DFT results

Formula & Symmetry & Theory & Spontaneous polarization [μC/cm2] & Barrier height for polarisation switching, upper bound [meV atom⁻¹] & Potential-well depth of the polar phase (upper limit) [meV atom⁻¹] & Upper limit of the intrinsic coercive field [MV/cm] & E_nonpolar − E_polar [meV atom⁻¹] \\
\hline
Bi2FeInO6 & R3 & r2SCAN+U & 105 & 115 & 19.1 & 46.1 & 19.1 \\